Calculated properties

When negative charge carriers (e⁻) in erbium(III) chloride (ErCl3) (C2/m) is calculated with r2SCAN+SOC, the peak relaxation-time-normalized power factor at 300 K is 15 ×10¹⁰ W/(m K² s), the peak relaxation-time-normalized power factor at 600 K is 32 ×10¹⁰ W/(m K² s) and the peak relaxation-time-normalized power factor at 900 K is 41 ×10¹⁰ W/(m K² s).
When a Nb atom occupying a Hf lattice site in Sr7Hf(BO3)6 (R-3) is calculated with r2SCAN with HSE06 band edges, the number of unpaired spins in charge state +1 is 0.00, the number of unpaired spins in charge state 0 is 1, the number of unpaired spins in charge state -1 is 2 and the number of unpaired spins in charge state -2 is 3.
When Tl4Ge8S3 (P-3m1) is calculated with HSE06, the theoretical band gap Eg is 0.00 eV.
We ran r2SCAN on Sr3Al2WO9 (P-3m1) and found that its energy above the convex hull is 0.0 meV/atom, its cohesive energy is 6.22 eV per atom, its ρ is 6.28 g/cm3 and its E_form (SOC) is -3.138 eV per atom.
When Mg6Ga5Bi (Cmmm) is calculated with r2SCAN, the theoretical band gap Eg is 0.00 eV.
When MgBe2Se3 (Cmc2_1) is calculated with HSE06, the volume per atom is 19.8 Å³ per atom.
When an Al atom occupying a Sn lattice site in Sn7GeO16 (Immm) (site 2a at 0 0 0, in the growth that favours it most) is calculated with r2SCAN with HSE06 band edges (remark: further charges may be stable), the charge-state +1 formation energy (EF at the VB maximum) is 2.11 eV, the charge-state 0 formation energy (EF at the VB maximum) is 1.90 eV and the charge-state -1 formation energy (EF at the VB maximum) is 2.86 eV.
When CaMgCu10 (Pmmm) is calculated with r2SCAN, the ħω_p (intraband, unscreened) is 5.95 eV, the minimum unscreened plasma energy over polarizations is 5.20 eV, the lowest plasmon energy ħω_pl is 7.84 eV, the −ε1/ε2 at 633 nm is 1.2, the solar absorptance αs (opaque) is 25 % and the visible transmittance T_vis at a film thickness of 10 nm is 37 %.
We ran r2SCAN+rVV10 on SnGe2As3 (C2/m) (at 600 K) and found that its lattice thermal conductivity (κl) along [100] is 2.0 W m⁻¹ K⁻¹, its lattice thermal conductivity along [010] is 9.6 W m⁻¹ K⁻¹ and its lattice thermal conductivity κl in the c direction is 2.7 W m⁻¹ K⁻¹.
When RbBaAg2Te4 (I4mm) is calculated with r2SCAN+rVV10, the volume per atom is 31.7 Å³ per atom.
We ran r2SCAN on Ti3PtAl2C (Fd-3m) and found that its E_form is -0.95 eV per atom.
When YbSiO2(OH)2 (P2_1/c) is calculated with r2SCAN+rVV10, the mean Bader effective charge QB of Yb is 1.67 e, the mean Bader effective charge QB of H is 0.67 e, the mean Bader effective charge QB of Si is 3.30 e and the mean Bader effective charge QB of O is -1.57 e.
When La2FeSn4 (Amm2) is calculated with r2SCAN, the B0 is 59 GPa.
We ran LDA on the Ti2Si (321) surface (I4/mcm) and found that its E_surf is 2.70 J/m2.
When holes in Ba2CaBi2 (Cmc21) is calculated with HSE06+SOC, the Seebeck coefficient S at T = 300 K and doping concentration 1e+18 cm⁻³ is 460 uV/K, the Seebeck coefficient S at T = 300 K and doping concentration 1e+19 cm⁻³ is 268 uV/K, the Seebeck coefficient S at T = 300 K and doping concentration 1e+20 cm⁻³ is 113 uV/K and the Seebeck coefficient S at T = 300 K and doping concentration 1e+21 cm⁻³ is 30 uV/K.
We ran r2SCAN+U+rVV10 on RbCu2MnCl8 (P-1) and found that its energy above the convex hull is 59 meV/atom and its ρ is 3.12 g/cm3.